Computed values

| Formula | Symmetry | Theory | Calculated total gap width in the non-metallic spin channel [eV] |
|---|---|---|---|
| potassium palladium plutonium oxide K₃PdPu₂O₉ | P3̄m1, trigonal | r2SCAN | 2.12 |
| strontium aluminum chromium oxide SrAlCr₂O₈ | Cm, monoclinic | r2SCAN+U | 2.99 |
| strontium manganese arsenide Sr₄MnAs₄ | P4₂/nmc, tetragonal | r2SCAN+rVV10 | 1.44 |
| sodium mercury fluoride Na₆HgF₁₂ | R3̄, rhombohedral | r2SCAN | 5.73 |
| rubidium protactinium uranium selenide Rb₂Pa₂USe₆ | C2/m, monoclinic | r2SCAN+rVV10 | 2.94 |
| barium plutonium titanium oxide BaPuTi₂O₆ | P4/mmm, tetragonal | r2SCAN+U | 3.54 |
| lithium nickel rhodium oxide Li₂NiRhO₄ | P2/m, monoclinic | r2SCAN+U | 2.28 |